1. HfSnO4 (P4/mmm): DFT (PBEsol) unit cell volume (Z = 1) 64.75 Å³, volume per atom 10.79 Å³
2. BaMn2Bi2 (I4/mmm): PET-OMat-S (machine-learned potential) (remark: doubtful: it relaxed to a cell whose proportions differ from the given one's by over 8%) conventional cell volume (Z = 2) 293.2 Å³
3. orthorhombic NbPS (Immm): DFT (PBE) unit-cell volume 196.4 Å³, number of formula units Z 4
4. orthorhombic In₄GaAs₄P (Imm2): MACE-MPA-0 (machine-learned potential) cell volume 556.6 Å³, number of formula units Z 2
5. tetragonal Zr₈MgAl (P4/m): r2SCAN meta-GGA unit cell volume (10 atoms) 223.1 Å³
6. Na3VO4 (I-42m): r2SCAN meta-GGA cell volume V 234.2 Å³, number of formula units Z 2
7. cubic AlHf₄S₈ (F4̄3m): r2SCAN+rVV10 cell volume (Z = 4) 1071 Å³
8. vacancy-ordered double perovskite rubidium hexachlorotellurate(IV) (Fm3̄m): vdW-DF-cx unit cell volume (Z = 4) 1073 Å³
9. YAsS (P4/nmm): r2SCAN+rVV10 cell volume (6 atoms) 122.7 Å³
10. hexagonal Ti₆CuTeSe (P6̄): r2SCAN meta-GGA unit cell volume 149.9 Å³, number of atoms in the cell 9
11. rhombohedral Hg₂I₃Br (R3m): r2SCAN meta-GGA unit-cell volume (hexagonal axes, 54 atoms) 2959 Å³, volume per atom 54.79 Å³
12. hexagonal Er₂Ni₁₂As₇ (P6̄): r2SCAN meta-GGA volume of the conventional unit cell 282.0 Å³, number of formula units Z 1
13. trigonal Ti₄ZrS₅Se₅ (P3m1): rVV10 volume of the unit cell 326.1 Å³, number of atoms in the cell 15
14. cubic YRhCuZn (F4̄3m): r2SCAN+D3(BJ) volume of the conventional unit cell (Z = 4) 260.8 Å³
15. Zr4Ag3Au5 (I4mm): EAM (force field) (remark: doubtful: it relaxed to a cell whose proportions differ from the given one's by over 8%) volume of the conventional unit cell (Z = 2) 470.6 Å³
16. orthorhombic Sc₂MnCuGa₄ (Amm2): DFT (PBEsol) unit cell volume 252.4 Å³, number of formula units Z 2